## chalcopyrite CuGaS2(110) slab (I-42d)
DD-RSH-CAM, as a correction to r²SCAN+rVV10 results
E_vac − E_VBM (DD-RSH-CAM): 6.45 eV
surface EA (DD-RSH-CAM): 3.65 eV